{"formula": "K2NpW3O12", "sg": "R-3m", "case": "237Np Mössbauer spectrum", "xc": "r2SCAN", "isomer shift against NpAl2 (Np) [mm/s]": -12}
{"formula": "Cs2Rb3NpS6", "sg": "C2/m", "case": "237Np Mössbauer spectrum", "xc": "r2SCAN+rVV10", "isomer shift against NpAl2 (Np) [mm/s]": -47}